{"formula": "CdMgSSe", "sg": "P3m1", "xc": "PET-OMAD-S (machine-learned potential)", "entropy at 298.15 K [J/(mol K)]": 141.92}
{"formula": "cubic CdS", "sg": "F-43m, #216", "xc": "PBEsol", "mean linear thermal expansion coefficient at 300 K [10⁻⁶/K]": 3.741, "mean Grüneisen parameter at 300 K": 0.449, "heat capacity at constant pressure at 300 K [J/(mol K)]": 46.32, "entropy at 298.15 K [J/(mol K)]": 72.50, "observed": "CdS (P63mc): Grüneisen parameter = 0.61 (298 K), heat capacity = 47.6 J/(mol K) (300 K), standard entropy = 17 cal/(mol K) (298.16 K); CdS (wurtzite, P63mc): linear thermal expansion coefficient = 4 10⁻⁶/K"}
{"formula": "trigonal sodium calcium uranium phosphide (Na13Ca2U2P3)", "sg": "P-3m1, #164", "xc": "PET-OMat, harmonic, at constant volume, on a structure that the potential relaxed and DFT didn't", "harmonic heat capacity at 298 K by a learned potential [J/(mol K)]": 482}
{"formula": "TlCu3Se2", "sg": "P-3m1", "case": "element: Cu", "xc": "PET-OMAD, harmonic (on a structure that the potential relaxed and DFT didn't)", "ratio of the lowest phonon gap's upper edge to its lower (1 if there is no gap) by a learned potential": 1.06, "zero-point energy by a learned potential [meV per atom]": 22.6, "vibrational entropy at 298 K by a learned potential [J/(mol K)]": 276.0, "harmonic heat capacity at 298 K by a learned potential [J/(mol K)]": 143.4, "mean frequency of Cu's vibrations by a learned potential [cm⁻¹]": 135, "root-mean-square displacement of Cu along one axis at 298 K by a learned potential [Å]": 0.163}